La₃RhSn₂ (space group Pnma, #62) by r²SCAN+rVV10 => conventional cell volume 705.6 Å³, number of formula units Z 4
MgIrB (space group Pnma, #62) by r²SCAN+rVV10 => unit cell volume 148.3 Å³, number of formula units Z 4, volume per atom 12.36 Å³
AuSnBi (space group R3) by DFT-r2SCAN => unit-cell volume (hexagonal axes) 730.0 Å³, number of atoms in the cell 27, volume per atom 27.04 Å³
MnPd₂PtO₆ (space group Cmmm, #65) by vdW-DF2 => unit cell volume 248.9 Å³, number of atoms in the cell 20
hcp gold (space group P6₃/mmc, #194) by DFT (LDA) => unit cell volume (2 atoms) 33.13 Å³
Ca₂Pd₂O₅ (space group Pnma, #62) by DFT-r2SCAN => unit cell volume (36 atoms) 461.9 Å³, volume per atom 12.83 Å³
PuGa (space group Cmmm) by DFT-PBEsol => unit-cell volume 79.76 Å³, number of atoms in the cell 4, volume per atom 19.94 Å³
NbNiSn (space group F4̄3m, #216) by TM => conventional cell volume 210.1 Å³, number of formula units Z 4
RbAg₂CuS₂ (space group I4/mmm, #139) by MACE-MPA-0 (machine-learned potential) => cell volume 301.2 Å³, number of formula units Z 2
RbLiCu2Te2 (space group P-3m1) by DFT-PBEsol => unit cell volume (6 atoms) 140.9 Å³
Fr₃HCl₂ (space group P3̄m1, #164) by PBE0+SOC => conventional cell volume (6 atoms) 255.6 Å³, volume per atom 42.60 Å³
Mg3NCl2I (space group Pm) by DFT-PBEsol => unit-cell volume (Z = 1) 162.8 Å³
Rh₂TiAl (space group Fm3̄m, #225) by DFT-r2SCAN => cell volume V 224.5 Å³, number of formula units Z 4, volume per atom 14.03 Å³
LaLu₂NiAl₃Ge₂ (space group Amm2, #38) by DFT-r2SCAN => conventional cell volume (Z = 2) 351.2 Å³
Sc₅Al₃N₈ (space group R3̄m, #166) by PET-MAD-S 1.6 (machine-learned potential) => cell volume (hexagonal axes) 486.3 Å³, number of formula units Z 3, volume per atom 10.13 Å³
V₂CoB₅ (space group Cmcm, #63) by DFT-PBE => unit cell volume (32 atoms) 250.6 Å³